Computed values

| crystal | symmetry | functional | unit cell volume (32 atoms) [Å³] |
|---|---|---|---|
| ordered Mg₀.₅Zn₀.₅O | Imma | HSE | 305.0 |